| Crystal | Space group | Method | Remark | Result |
|---|---|---|---|---|
| ScYN$_{2}$ | I4$_{1}$/amd, No. 141 | DFT (r2SCAN) | - | unit cell volume (16 atoms) 209.8 Å³; volume per atom 13.11 Å³ |
| Ta$_{2}$ScYO$_{8}$ | P2, No. 3 | hybrid DFT (HSE06) | - | volume of the unit cell (12 atoms) 146.5 Å³; volume per atom 12.21 Å³ |
| YZr2Nb2Fe8 | P6/mmm | DFT (r2SCAN) | - | unit cell volume 200.6 Å³; number of atoms in the cell 13; volume per atom 15.43 Å³ |
| Pb$_{4}$Se$_{5}$S$_{3}$ | Cm, No. 8 | hybrid DFT (HSE06) | - | volume of the conventional unit cell 681.5 Å³; number of formula units Z 2 |
| Al$_{3}$AsSb$_{2}$ | P3m1, No. 156 | DFT-LDA | - | unit cell volume 158.0 Å³; number of atoms in the cell 6 |
| 4H-ZnS | P63mc | hybrid DFT (HSE06) | - | volume of the unit cell 159.8 Å³; number of formula units Z 4 |
| Bi1 Ge1 Sb1 Te4 | I4̄m2, No. 119 | DFT (PBEsol) | - | volume of the unit cell (14 atoms) 444.6 Å³ |
| Dy2HgO4 | C2/m | DFT (r2SCAN) | - | conventional cell volume 413.3 Å³; number of atoms in the cell 28 |
| Zr$_{5}$Ge$_{3}$Te | C2/c, No. 15 | DFT (r2SCAN) | - | conventional cell volume (Z = 8) 1464 Å³; volume per atom 20.34 Å³ |
| Hf2Pd3Ag | P4mm | SevenNet-0 (machine-learned potential) | - | volume of the conventional unit cell (6 atoms) 105.6 Å³ |
| Pb$_{2}$Rb$_{2}$S$_{3}$ | C2/c, No. 15 | r2SCAN+rVV10 | - | unit cell volume 893.5 Å³; number of formula units Z 4 |
| CoNbTi$_{2}$Si$_{4}$ | Pmmm, No. 47 | MACE-MPA-0 (machine-learned potential) | doubtful: it relaxed to a cell whose proportions differ from the given one's by over 8% | cell volume V 114.1 Å³; number of formula units Z 1 |